Crystal, Symmetry, Method, Distance between the nearest titanium and manganese atoms [Å], Distance between the nearest titanium and gallium atoms [Å]
tetragonal Ti5Mn4Ga, "P4/mmm, No. 123", r²SCAN, 2.53, 2.72